compound  space group  method  B_0 [GPa]
Zn3SSeTe  Imm2, No. 44  PET-OMat-S (machine-learned potential)  54
Na3N  Pm-3m  r2SCAN+rVV10  24
Cd2ZrF8·6H2O  C2/c, No. 15  r2SCAN+rVV10  50
WIn2SbO8  Cmmm  DFT-PBEsol  163
MgMnTc2O6  R3, No. 146  r2SCAN+U  162
MgSe2O6F2  P-3, No. 147  r2SCAN+rVV10  23
V4GaC2P  P-6m2  PET-OMAD-S (machine-learned potential)  190
wurtzite-derived Mg2SbN3  Cmc21, No. 36  DFT-r2SCAN  125